Q: What does MACE-MPA-0 (machine-learned potential) give for palladium diantimonide (PdSb2) (space group #15)?
A: The conventional cell volume (12 atoms) is 311.5 Å³.

Q: What does HSEsol give for D019 lanthanum trialuminide?
A: The unit-cell volume (8 atoms) is 174.2 Å³.

Q: What does HSE06 give for ScSbSe (space group #139)?
A: The cell volume V (12 atoms) is 274.3 Å³ and the volume per atom is 22.86 Å³.

Q: What does r2SCAN give for HfRhGa (space group P-62m)?
A: The volume of the unit cell is 148.1 Å³ and the number of formula units Z is 3.

Q: What does PBE give for Ga2AlInN2As2 (space group #156)?
A: The unit cell volume is 147.1 Å³ and the number of formula units Z is 1.

Q: What does r2SCAN give for Li2CaMo6Se8 (space group #1)?
A: The volume of the unit cell (17 atoms) is 352.4 Å³.

Task: estimate the PBE result for ordered Ga0.8Al0.2P (space group #8).
Answer: unit-cell volume 417.4 Å³, number of atoms in the cell 20 and volume per atom 20.87 Å³

Task: estimate the PBEsol result for NaHf2Nb2Ge2O (space group #129).
Answer: volume of the unit cell (16 atoms) 278.2 Å³

Task: estimate the PBE result for Y2In3BAs6 (space group #8).
Answer: cell volume V 644.1 Å³ and number of formula units Z 2

Q: What does HSE06+D3 give for Bi4Sb2S3 (space group P-3m1)?
A: The unit cell volume (Z = 1) is 256.5 Å³.

Task: estimate the r2SCAN result for PtCuAl2 (space group #225).
Answer: conventional cell volume 218.9 Å³, number of formula units Z 4 and volume per atom 13.68 Å³

Q: What does MACE-MPA-0 (machine-learned potential) give for BaZn2Si (space group R-3m)?
A: The cell volume (hexagonal axes) is 296.8 Å³, the number of atoms in the cell is 12 and the volume per atom is 24.73 Å³.

Q: What does HSE06 give for MgCu2In (space group #225)?
A: The unit cell volume is 255.0 Å³, the number of formula units Z is 4 and the volume per atom is 15.94 Å³.

Task: estimate the r2SCAN result for Cd3InGa2Sb3S3 (space group #8).
Answer: cell volume (24 atoms) 676.6 Å³ and volume per atom 28.19 Å³

Q: What does EAM (force field) give for Ti2CoAl3 (space group #166) (remark: doubtful: it relaxed to a cell whose proportions differ from the given one's by over 8%)?
A: The volume of the conventional unit cell (hexagonal axes) is 287.7 Å³ and the number of atoms in the cell is 18.

Task: estimate the PBEsol result for rock-salt ZnS (space group Fm-3m).
Answer: unit-cell volume (8 atoms) 126.6 Å³